compound  space group  system  method  remark  result
orthorhombic Dy2 S4 Zn1  Pnma  small hole polaron  r²SCAN  no self-trapped carrier was found  E_ST 0.00 eV
tetragonal Ba1 Bi2 Mn2  I4/mmm  0.5 GPa  optB86b-vdW  -  net magnetic moment μ 0.00 Bohr magnetons per atom
tetragonal La4 Pd3 Sb8  P-4m2  -  r2SCAN+rVV10  -  La 5d contribution to N(E_F) in states per eV per La atom 0.59; La 4f contribution to N(E_F) in states per eV per La atom 0.12; Pd 4d contribution to N(E_F) in states per eV per Pd atom 0.55; Sb 5s contribution to N(E_F) in states per eV per Sb atom 0.028; Sb 5p contribution to N(E_F) in states per eV per Sb atom 0.56
Ti2CuSn  P4/mmm  -  r²SCAN  -  Ti-site V_zz -2.46 ×10²¹ V/m²; Ti quadrupolar asymmetry parameter η_Q 0.19; absolute value of eQV_zz/h at the titanium nucleus 14.7 MHz; highest-frequency Ti NQR line 3.14 MHz; Cu-site V_zz -4.96 ×10²¹ V/m²; Cu quadrupolar asymmetry parameter η_Q 0.00
Fe14AlSi  P4/mmm  -  r²SCAN  -  enthalpy of formation -0.05 eV/atom
hexagonal Al3 Ir1  P63/mmc  -  LAK  -  density of states within about 0.4 eV of the Fermi energy 0.193 states/eV per atom
rhombohedral B6 Ba7 Ga1 O18  R-3  -  r²SCAN  -  Ga-site V_zz 0.53 ×10²¹ V/m²; Ga quadrupolar asymmetry parameter η_Q 0.00; absolute value of eQV_zz/h at the gallium nucleus 2.21 MHz; highest-frequency Ga NQR line 1.10 MHz; B-site V_zz 2.59 ×10²¹ V/m²; B quadrupolar asymmetry parameter η_Q 0.18
trigonal Mo2 Se1 Te3  P3m1  holes in the valence band  r2SCAN + spin-orbit coupling  The undoped crystal's own electrons and holes change the coefficient by 10 μV/K or more up to 10¹⁸ per cm³ at 600 K and up to 10¹⁹ at 900 K, and the second set's often at heavier doping and lower temperature too. Those values, of which some even have their sign reversed, hang on the gap, and on giving electrons and holes the same relaxation time. r2SCAN usually makes a gap too narrow. HSE06 gives these bands a gap of 0.95 eV  peak τ-scaled power factor σS²/τ at 300 K 6.7 ×10¹⁰ W/(m K² s); peak τ-scaled power factor σS²/τ at 600 K 15 ×10¹⁰ W/(m K² s); peak τ-scaled power factor σS²/τ at 900 K 25 ×10¹⁰ W/(m K² s)
monoclinic S3 Se1 Si2  Cm  N substitutional on S (N_S), on the 2a site, fractional coordinates 0.62, 0, 0.32  r2SCAN+rVV10 with HSE06 band edges  further charges may be stable  zero-phonon line energy E_ZPL for capture of an electron by the defect with charge 0 1.87 eV; Franck–Condon shift for electron capture at charge 0 0.73 eV; average phonon energy for electron capture in charge state 0 53 meV; Huang–Rhys factor (lower bound) for electron capture in the 0 charge state 13.9; classical barrier for nonradiative electron capture in the 0 charge state 0.44 eV; emission peak energy for radiative electron capture in charge state 0 1.14 eV
LuNiGa5  P4/mmm  -  r²SCAN  -  elastic stiffness coefficient c33 176.0 GPa; elastic stiffness coefficient c44 39.98 GPa; Poisson's ratio (Hill) 0.270; longitudinal wave velocity of the polycrystalline aggregate 4.401 km s⁻¹; polycrystalline shear wave velocity 2.469 km s⁻¹; Θ_D (elastic) 320.9 K
Hg0.5625Cd0.4375Se0.625Te0.375/Hg0.5625Cd0.4375Se0.3125Te0.6875 interface, strained to CdTe (110)  -  -  HSE06 + spin-orbit coupling  a layer has next to no gap  band offset CBM(Hg0.5625Cd0.4375Se0.3125Te0.6875) − CBM(Hg0.5625Cd0.4375Se0.625Te0.375) 0.225 eV; band offset VBM(Hg0.5625Cd0.4375Se0.625Te0.375) − VBM(Hg0.5625Cd0.4375Se0.3125Te0.6875) -0.142 eV; calculated energy gap of Hg0.5625Cd0.4375Se0.625Te0.375 0.027 eV; calculated energy gap of Hg0.5625Cd0.4375Se0.3125Te0.6875 0.110 eV
trigonal indium(I) sulfide (In2S)  P-3m1  -  r2SCAN with the coupling to phonons  -  linear specific heat coefficient γ_el (r2SCAN, incl. any SOC correction) 4.01 mJ/(mol K²)
tetragonal Mg1 O2 Sr1  P4/nmm  with the lattice vectors of BaMgO2  HSE  -  calculated band gap E_g 4.07 eV
monoclinic Cl3 Ga1 In1  P21/c  -  r2SCAN+rVV10  -  Cl 3p electron count per atom (filled states) 5.4; chlorine 3p band centre (filled states only, valence band top at zero) -2.80 eV
monoclinic Ge3 Hf2 Si1  C2  -  r²SCAN  -  enthalpy of formation -0.43 eV/atom
BaPtAu4  Cmmm  at 4 GPa  r²SCAN  -  volume per atom 20.8 Å3/atom